Compound, Symmetry, System, Theory, Remark, Result
Ba3Ag2Zn2, Immm, -, DFT-r2SCAN, -, interband ε2 (3 eV) 3.9; interband ε2 (5 eV) 3.3
triclinic ZnIn2TeSe3, P1, "nitrogen atom occupying a selenium lattice site, site at 0.39 0.92 0.26, multiplicity 1, Wyckoff letter a", r2SCAN+rVV10 with HSE06 band edges, further charges may be stable, emission width at 300 K (electron capture at charge 0) 0.33 eV
monoclinic Na2AgAuS2, C2/m, -, r2SCANh, without LO-TO splitting, highest zone-center phonon 325 cm⁻¹
monoclinic Mg2Pd4Al3, C2/m, -, DFT-r2SCAN, -, mean Bader charge (Mg) 1.61 e; mean Bader charge (Pd) -1.90 e; mean Bader charge (Al) 1.47 e